Simulation summary

formula	symmetry	functional	remark	result
TiSn₄S₈Se₂	C2/m, no. 12	r2SCAN+D3(BJ)	-	cell volume V (30 atoms) 691.1 Å³
MgCuInTe₃	Cm, no. 8	r²SCAN	-	unit cell volume 378.0 Å³; number of formula units Z 2
cobalt distannide	I4/mcm, no. 140	OFR2	-	unit cell volume (12 atoms) 213.4 Å³
USrO4	R-3m	r²SCAN	-	volume of the unit cell (hexagonal axes, 18 atoms) 247.0 Å³
BaPdAl	P4/nmm, no. 129	r2SCAN+rVV10	-	volume of the unit cell (6 atoms) 163.9 Å³
cesium sodium indium chloride	Fm3̄m, no. 225	r2SCANh	-	unit cell volume 1176 Å³; number of formula units Z 4
Ti2ZnGa	P4/mmm	r2SCAN+SOC	-	unit cell volume (Z = 1) 61.14 Å³; volume per atom 15.29 Å³
Y₂MnIr₃P₄	P4̄m2, no. 115	r²SCAN	-	unit-cell volume (Z = 1) 162.5 Å³; volume per atom 16.25 Å³
GaAlSb₂	Cm, no. 8	r²SCAN	doubtful: the cells may differ in a second way, such as a distortion that only some of them made, so their differences needn't come from the stated change	cell volume 183.9 Å³; number of formula units Z 2; volume per atom 22.98 Å³
BaSrLaNbO6	Cm	r²SCAN	-	cell volume 313.6 Å³; number of formula units Z 2; volume per atom 15.68 Å³
Cu4TiTe4	I-42m	r²SCAN	-	volume of the conventional unit cell 427.9 Å³; number of formula units Z 2
B1 strontium telluride	-	r²SCAN	-	volume of the conventional unit cell (8 atoms) 301.5 Å³
In₆P₂As₃Sb	P3m1, no. 156	PBEsol	-	unit cell volume 271.9 Å³; number of atoms in the cell 12
HfMn₂Ge₂	I4/mmm, no. 139	r²SCAN	-	volume of the conventional unit cell 154.1 Å³; number of formula units Z 2
Ti₂TaAlIr₄Co₈	Fmm2, no. 42	MACE-MPA-0 (machine-learned potential)	-	cell volume V (64 atoms) 818.6 Å³
BaSr₂InO	P4/mmm, no. 123	PBEsol	-	unit cell volume (5 atoms) 143.4 Å³; volume per atom 28.68 Å³